DFT results

Crystal	Symmetry	Functional	Bulk-to-shear modulus ratio	Longitudinal wave velocity [km/s]	Shear sound velocity [km/s]	Average sound speed v_avg [km/s]	θD [K]	κ_min [W/mK]
CaMn(PO4)2	No. 12	r2SCAN+U	1.39	7.11	4.31	4.76	627	1.7